[r2SCAN meta-GGA] Al2La3 (space group P4/mbm): real permittivity ε′ at 633 nm = -5.3, imaginary part of the dielectric function at 633 nm = 16
[r2SCAN meta-GGA] Y4InSn3 (space group Pmm2): real permittivity ε′ at 633 nm = 8.5, imaginary part of the dielectric function at 633 nm = 15
[r2SCAN meta-GGA] Au3Y2Si (space group Fmmm): real permittivity ε′ at 633 nm = -5.7, imaginary part of the dielectric function at 633 nm = 11
[r2SCAN meta-GGA] SrRu2Al2B (space group P4/mmm): real permittivity ε′ at 633 nm = 4.3, imaginary part of the dielectric function at 633 nm = 10